First-principles data

When GeSe2 (phase not stated) is measured, the refractive index is 2.65 (at 589 nm, least principal value).
Q: What does r2SCAN+rVV10 shifted to the HSE06 gap give for cristobalite-like germanium diselenide [I-42d]?
A: The n_o(589 nm) is 2.95 and the refractive index along the c axis at 589 nm is 2.91.

Task: estimate the r2SCAN shifted to the HSE06 gap with spin–orbit coupling result for W2MoTe6 [P3m1].
Answer: n_o(589 nm) 4.72 and refractive index along the c axis at 589 nm 3.71

Q: What does r2SCAN+rVV10 shifted to the HSE06 gap give for ScKSe4 [P4/nbm]?
A: The n_o(589 nm) is 3.58 and the refractive index along the c axis at 589 nm is 2.47.

Task: estimate the r2SCAN shifted to the HSE06 gap result for Rb2HfW3O12 [R-3m].
Answer: n_o(589 nm) 2.18 and refractive index along the c axis at 589 nm 2.23

Q: What does r2SCAN+rVV10 shifted to the HSE06 gap give for MgYbRb2As2 [P-4m2]?
A: The n_o(589 nm) is 2.73 and the refractive index along the c axis at 589 nm is 2.71.